* Al$_{6}$Rh$_{2}$NiRu$_{3}$ (Cmmm): r2SCAN conventional cell volume 313.0 Å³, number of formula units Z 2
* FeScO$_{3}$ (Amm2): HSE06 (remark: not the ground state) conventional cell volume (Z = 2) 128.5 Å³
* LiBi (P4/mmm): r2SCAN unit-cell volume (2 atoms) 47.80 Å³
* PdLa$_{2}$S$_{3}$ (C2/c): r2SCAN+rVV10 volume of the unit cell (24 atoms) 602.9 Å³, volume per atom 25.12 Å³
* Zr$_{6}$Mg$_{2}$N$_{9}$ (C2/m): r2SCAN cell volume (34 atoms) 420.6 Å³, volume per atom 12.37 Å³
* AgK$_{2}$SbBr$_{6}$ (Fm$\bar{3}$m): r2SCAN volume of the conventional unit cell 1378 Å³, number of formula units Z 4
* Rb$_{2}$IF (P4/mmm): PET-OMAD-S (machine-learned potential) unit cell volume 157.2 Å³, number of formula units Z 1
* CoKSiO$_{4}$ (Cc): PBE+U unit cell volume (Z = 4) 435.7 Å³
* Al$_{16}$ZrMg$_{12}$ (I$\bar{4}$3m): PBEsol cell volume V (58 atoms) 1108 Å³
* TlGa3Al2N6 (P3m1): r2SCAN unit cell volume (Z = 1) 143.1 Å³
* EuPrCuS3 (Pnma): PBE+U volume of the conventional unit cell (24 atoms) 528.7 Å³
* GaInNSb (P3m1): PBE cell volume V (Z = 2) 168.6 Å³
* YNbO4 (I41/amd): optB88-vdW cell volume 356.3 Å³, number of formula units Z 4
* HfBaS$_{3}$ (P4mm): PBEsol volume of the unit cell 121.5 Å³, number of formula units Z 1, volume per atom 24.30 Å³
* CaSrSb$_{4}$ (P$\bar{1}$): optB88-vdW volume of the conventional unit cell 375.5 Å³, number of formula units Z 2
* BeSiBi$_{2}$ (I$\bar{4}$2d): SCAN+rVV10 volume of the conventional unit cell 427.1 Å³, number of formula units Z 4
* SnAl$_{2}$ZnN$_{4}$ (Pm): PET-OMat-S (machine-learned potential) cell volume 97.87 Å³, number of atoms in the cell 8
* Ga$_{4}$PSb$_{3}$ (Pmm2): PET-OMAD-S (machine-learned potential) conventional cell volume 208.9 Å³, number of formula units Z 1, volume per atom 26.12 Å³
* Ni$_{5}$Lu (P6/mmm): PBEsol cell volume (Z = 1) 76.51 Å³, volume per atom 12.75 Å³
* Sc$_{2}$S$_{3}$ (Pbcn): MACE-MPA-0 (machine-learned potential) volume of the conventional unit cell (20 atoms) 410.9 Å³, volume per atom 20.54 Å³
* B2 CdNd: LAK unit cell volume 65.98 Å³, number of formula units Z 1
* SnZn$_{2}$Se$_{4}$ (I$\bar{4}$2m): HSE06 cell volume V (Z = 2) 367.2 Å³, volume per atom 26.23 Å³
* WVNbTa (F$\bar{4}$3m): r2SCAN conventional cell volume (16 atoms) 261.4 Å³
* Ru$_{4}$MnGe$_{3}$ (I4/mmm): r2SCAN unit cell volume (Z = 2) 215.9 Å³
* Ru$_{2}$PtTi (P2$_{1}$/m): r2SCAN+rVV10 unit cell volume 113.9 Å³, number of formula units Z 2, volume per atom 14.24 Å³
* Pb3Zn4Te7 (Cm): r2SCAN conventional cell volume (28 atoms) 984.0 Å³
* PtSnTiTe$_{6}$ (Cm): PBEsol (remark: doubtful: it relaxed to a cell whose proportions differ from the given one's by over 8%) volume of the unit cell 493.4 Å³, number of atoms in the cell 18, volume per atom 27.41 Å³
* pyrochlore Zr$_{2}$Y$_{2}$O$_{7}$: SevenNet-l3i5 (machine-learned potential) volume of the conventional unit cell (88 atoms) 1193 Å³
* LuVN2F2 (P-4m2): PET-MAD-S 1.6 (machine-learned potential) unit-cell volume (6 atoms) 68.42 Å³
* TaZr2MoP4 (Pmm2): r2SCAN+D3(BJ)-ATM unit cell volume 133.9 Å³, number of formula units Z 1
* Si2H2S3 (P-421c): r2SCAN+rVV10 cell volume V 512.1 Å³, number of atoms in the cell 28
* GdSiO (R$\bar{3}$m): MACE-MPA-0 (machine-learned potential) volume of the conventional unit cell (hexagonal axes) 319.7 Å³, number of atoms in the cell 18